compound, symmetry, theory, result
ScPd3Ga, Cmcm, DFT-r2SCAN, energy above hull 53 meV/atom; cohesive energy 4.63 eV/atom; states at Fermi level 0.43 per eV per atom; unenhanced Sommerfeld coefficient 5.10 mJ/(mol K²); density 9.19 g/cm³
AgRhAsO6, P-31c, DFT-r2SCAN, energy above hull 103 meV/atom; cohesive energy 3.91 eV/atom; states at Fermi level 0.48 per eV per atom; unenhanced Sommerfeld coefficient 10.26 mJ/(mol K²); density 6.30 g/cm³
Na2U2VS6, C2/m, DFT-r2SCAN, energy above hull 50 meV/atom; cohesive energy 4.87 eV/atom; states at Fermi level 0.18 per eV per atom; unenhanced Sommerfeld coefficient 4.6 mJ/(mol K²); density 4.90 g/cm³; formation energy with spin-orbit coupling -1.645 eV/atom
HfPd4Al5, P4/mmm, DFT-r2SCAN, energy above hull 46 meV/atom; cohesive energy 4.88 eV/atom; states at Fermi level 0.35 per eV per atom; unenhanced Sommerfeld coefficient 8.3 mJ/(mol K²); density 8.15 g/cm³; formation energy with spin-orbit coupling -0.805 eV/atom